hexagonal BaMg3 in P63/mmc, hexagonal, (0001) surface, 8.1 Å film by HSE06 -> calculated electronic band gap 0.00 eV
BaRu2Ge2 in Fddd, (010) surface, 15.7 Å film by HSE06 -> calculated electronic band gap 0.00 eV